## BiSc8Sb5 (I-4)
PBEsol results
density of states N(E) averaged over approximately EF ± 0.4 eV: 0.950 states/eV per atom

## ZnTe5 (Cmmm)
r2SCAN+rVV10 results
reflectance at 450 nm: 69 %
reflectance at 550 nm: 76 %
reflectance at 633 nm: 79 %
reflectance at 650 nm: 80 %